O8Sn3Zr (P2) by PBE => conventional cell volume 149.4 Å³, number of formula units Z 1, volume per atom 12.45 Å³
K2GaInO4 (P2/m) by vdW-DF3-opt2 => unit cell volume 107.2 Å³, number of formula units Z 1
O3Re (P6/mmm) by PBEsol => cell volume (4 atoms) 40.92 Å³
Ag3Ir5S9 (C2/m) by HSE06 => unit cell volume 1277 Å³, number of formula units Z 4
CoF4 (I41md) by HSE06 => volume of the unit cell 224.8 Å³, number of atoms in the cell 20
CsCeCdSe3 (Cmcm) by r2SCAN+D3 => unit-cell volume (Z = 4) 793.0 Å³
N3NiSc4 (P63/mmc) by r2SCAN => unit cell volume (Z = 2) 203.8 Å³
YAlN2 (P4/mmm) by PW91 => conventional cell volume (Z = 1) 48.70 Å³, volume per atom 12.18 Å³
Al3B3N8Sc2 (Pm) by r2SCAN => unit cell volume 152.0 Å³, number of atoms in the cell 16
InNaNb8 (P4/nmm) by r2SCAN+rVV10 => volume of the unit cell (20 atoms) 391.6 Å³
CuOTi3 (Cmcm) by r2SCAN => unit cell volume 259.4 Å³, number of atoms in the cell 20, volume per atom 12.97 Å³
Al4BP5 (R3m) by r2SCAN => volume of the unit cell (hexagonal axes, 30 atoms) 565.8 Å³